Compound & Symmetry & Theory & Lowest optical phonon at the zone centre (negative if imaginary) [cm⁻¹] \\
\hline
C2H2N2S & Pnma & rVV10 & 25.80 \\